When intermetallic V3WRe5Al (I4/mmm, No. 139) is calculated with DFT-LDA, the unit cell volume is 548.4 Å³ and the number of formula units Z is 4.